DFT results

Compound; Space group; Functional; Remark; Result
GeVN₂F₂; Pm, monoclinic; r²SCAN; another spin order may be lower; magnetic moment 1.00 μB/formula unit
YNiTiS₅; R3, rhombohedral; r²SCAN+rVV10; the magnetic order is undecided; net moment 0.19 μB per formula unit
CsGdS₂; R3̄m, rhombohedral; HSE06; other calculations of this phase find no net moment; total spin moment per formula unit 7.0 μB
Sr₃Mn₂TcO₉; P3̄m1, trigonal; r²SCAN+U; -; magnetic moment 5.88 μB/formula unit